MgSb$_{2}$F$_{12}$ [P$\bar{1}$] by r²SCAN and r²SCAN+rVV10 → electronic dielectric constant 2.11, ionic dielectric constant 2.29, refr. index 1.45, optical anisotropy Δn 0.005, below-bandgap Fresnel reflectance 0.034, α$_{el}$ 12.3 Å³ per formula unit
MoOs$_{3}$ [P6$_{3}$/mmc] by DFT-r2SCAN → bare plasma frequency ω$_{pl}$ 6.42 eV, RMS Fermi velocity 5.40 ×10⁵ m/s, ρ·λ 6.96 ×10⁻¹⁶ Ω m², lowest plasma frequency ω$_{p}$ 5.25 eV, maximum plasma frequency 8.27 eV, ρ × λ (best axis) 4.29 ×10⁻¹⁶ Ω m²